CaMnSnBr6 in P-31c
functional: r2SCAN+U+rVV10
energy above the hull (EAH): 37 meV per atom
calculated density: 4.14 g/cm3
SOC-corrected formation energy: -1.419 eV/atom